{"compound": "massicot (lead(II) oxide)", "system": "free-standing 2D crystal, 3 monolayers", "method": "DFT-LDA", "cleaving energy [J m-2]": 0.3}
{"compound": "Ga₂P₄Zn", "space_group": "C2/c", "method": "r2SCAN meta-GGA", "net magnetization [μB/atom]": 0.0}
{"compound": "F₆RhZn", "space_group": "R3̄", "method": "HSE06 hybrid DFT", "computed minimum direct band gap [eV]": 2.24}
{"compound": "AgLu₁₇O₃₂Sr₆", "space_group": "Pm", "method": "HSE06 hybrid DFT", "computed minimum direct band gap [eV]": 4.63, "crystal density [g/cm3]": 8.85, "signed distance to the hull of all other phases (positive above) [meV atom⁻¹]": 33}
{"compound": "BiIMnSe₂", "space_group": "C2/m", "method": "r2SCAN meta-GGA", "net magnetization [μB/atom]": 0.0}
{"compound": "CdInLi", "space_group": "Pmma", "method": "r2SCAN meta-GGA", "crystal density [g/cm3]": 6.25, "signed distance to the hull of all other phases (positive above) [meV atom⁻¹]": 19, "E_coh [eV atom⁻¹]": 1.93, "DOS(EF) [per eV per atom]": 0.28}
{"compound": "GeSi₃", "space_group": "P3m1", "system": "-1.5% strain applied along the [0001] axis", "method": "Tersoff (force field)", "strain energy [meV atom⁻¹]": 2.427, "applied uniaxial stress (σ > 0 for tension) [GPa]": -2.510}
{"compound": "cobalt chloride", "space_group": "I4̄2d", "method": "r²SCAN+rVV10", "crystal density [g/cm3]": 3.04, "E_coh [eV atom⁻¹]": 3.56, "expt.": "CoCl2 (R-3m): density 3.37 g/cm³ (298 K), cohesive energy 3.47 eV per atom"}
{"compound": "Al₂C₂Mg", "space_group": "P6₃/mmc", "method": "r²SCAN, with polar phonons by Feynman's polaron", "electron large-polaron effective mass [m₀]": 0.350, "effective mass of the large hole polaron [m₀]": 0.635}
{"compound": "B₂Ba₂CrO₆", "space_group": "C2/m", "method": "r2SCAN meta-GGA", "computed minimum direct band gap [eV]": 3.06}
{"compound": "CdO₂Zn", "space_group": "Pmc2₁", "system": "(010) in-plane biaxial strain of +2.25%", "method": "PBE+D3(BJ)", "strain energy [meV atom⁻¹]": 4.954, "average of the two in-plane principal stresses (tension taken as positive) [GPa]": 2.499}
{"compound": "AsNaZn", "space_group": "P4/nmm", "method": "HSE06@PBE", "computed minimum direct band gap [eV]": 1.230}